DFT results

compound  symmetry  theory  nearest-neighbour In–As distance [Å]  nearest-neighbour Mg–As distance [Å]
MgIn2As2  P63/mmc  DFT (r2SCAN)  2.69  2.85